Computed values

HSE06 gives FrNb(AsO4)2 in #12 a calculated smallest valence-to-conduction band separation at the same k-point of 4.23 eV, a calculated Eg (with SOC) of 4.18 eV and a calculated direct gap Eg,dir with spin-orbit coupling included of 4.18 eV.

r2SCAN gives SrScMgPt2 in #119 a spectral reflectance R(λ) at 450 nm of 38 %, a spectral reflectance R(λ) at 550 nm of 46 %, a spectral reflectance R(λ) at 633 nm of 49 % and a spectral reflectance R(λ) at 650 nm of 50 %.

HSE06+D3(BJ) predicts that ZnAsI in Cmcm has a formation energy per atom of -0.5 eV per atom.

r2SCAN gives YCr2Si2 in I4/mmm a vibrational contribution to the free energy at 50 K of 44 meV atom⁻¹, a vibrational contribution to the free energy at 100 K of 42 meV atom⁻¹, a vibrational contribution to the free energy at 200 K of 30 meV atom⁻¹, a vibrational contribution to the free energy at 298 K of 8 meV atom⁻¹, a vibrational contribution to the free energy at 600 K of -99 meV atom⁻¹ and a vibrational contribution to the free energy at 1000 K of -300 meV atom⁻¹.

HSE06 with spin–orbit coupling gives CB electrons in CuRhSnS4 in #74 a Seebeck coefficient at 600 K and a carrier concentration of 1e+18 cm⁻³ of -540 uV/K, a Seebeck coefficient at 600 K and a carrier concentration of 1e+19 cm⁻³ of -350 uV/K, a Seebeck coefficient at 600 K and a carrier concentration of 1e+20 cm⁻³ of -204 uV/K and a Seebeck coefficient at 600 K and a carrier concentration of 1e+21 cm⁻³ of -100 uV/K.

r²SCAN with spin–orbit coupling gives CB electrons in germanium difluoride in #62 a Seebeck coefficient at room temperature and a carrier concentration of 1e+18 cm⁻³ of -558 uV/K, a Seebeck coefficient at room temperature and a carrier concentration of 1e+19 cm⁻³ of -361 uV/K, a Seebeck coefficient at room temperature and a carrier concentration of 1e+20 cm⁻³ of -175 uV/K and a Seebeck coefficient at room temperature and a carrier concentration of 1e+21 cm⁻³ of -49 uV/K.

PBEsol predicts that Ba2Cu2SSe2 in #12 (remark: doubtful) has a one-third of the trace of the high-frequency dielectric tensor of 8.725 and an orientationally averaged refractive index in the long-wavelength limit of 2.954.

r²SCAN+rVV10 with HSE06 band edges gives the CdBr2(0001) [4H polytype]/CuInO2(01-12) interface a valence band offset (CdBr2 relative to CuInO2) of -2.57 eV and a conduction band offset (CdBr2 relative to CuInO2) of -0.37 eV.

r²SCAN with spin–orbit coupling predicts that CB electrons in RbC2N7O6 in #2 (remark: The electrons are so heavy that they may hop rather than move in bands, which the calculation assumes) has a max. power factor/τ (T = 300 K) of 2.6 ×10¹⁰ W/(m K² s), a max. power factor/τ (T = 600 K) of 3.0 ×10¹⁰ W/(m K² s) and a max. power factor/τ (T = 900 K) of 3.3 ×10¹⁰ W/(m K² s).

r2SCAN gives CaPt4Zn8 in #139 a real dielectric function ε1(633 nm) of -12 and an optical dielectric constant (imaginary part, 633 nm) of 7.9.

HSE06 with spin–orbit coupling gives mobile holes (h⁺) in Pu2C3-type yttrium sesquicarbide a Seebeck coefficient at 600 K and a carrier concentration of 1e+18 cm⁻³ of -7 uV/K, a Seebeck coefficient at 600 K and a carrier concentration of 1e+19 cm⁻³ of -6 uV/K, a Seebeck coefficient at 600 K and a carrier concentration of 1e+20 cm⁻³ of -1 uV/K and a Seebeck coefficient at 600 K and a carrier concentration of 1e+21 cm⁻³ of 41 uV/K.

r²SCAN+U gives Na3Ru3Mo5O24 in P1 a calculated electronic band gap of 0.4 eV.

r²SCAN+rVV10 shifted to the HSE06 gap gives C12H12CoS in #5 a calculated offset of the absorption onset above the band gap of 0.08 eV, a direct absorption onset at α = 10 μm⁻¹ of 2.26 eV, a direct contribution to the absorption coefficient at 589 nm of 0.00 per μm and a theoretical maximum power conversion efficiency of a 0.5 μm thick solar cell from direct absorption of 14.6 %.

r²SCAN with spin–orbit coupling gives NaHgF4 in #12 an orbital magnetic moment of mercury with spins along [−0.03 0 1] of 0.074 μ_B and an orbital magnetic moment of mercury with spins along [1 0 0.44] of 0.071 μ_B.

r2SCAN gives Hf2Ti3Ir in P63/mmc an asymmetry parameter of the electric field gradient at Hf of 0.00, an electric field gradient Vzz at Ti of -0.40 ×10²¹ V/m² and an asymmetry parameter of the electric field gradient at Ti of 0.30.

HSE06 predicts that the (100) InGa2As2Sb surface in #119 (slab thickness = 4.2 Å) has a surface electron affinity of 3.8 eV.